Formula; Symmetry; Method; Upper limit of the phonon spectrum [cm-1]; ωLO,max at Γ [cm-1]; Phonon band center [cm-1]; Equivalent Debye temperature for the first phonon frequency moment [K]; Largest phonon band gap [cm-1]; Zero-point energy correction [meV atom⁻¹]
monoclinic FeSb₂Se₄; C2/m, monoclinic; r²SCAN+rVV10; 241; 241; 122; 233; 0; 22.6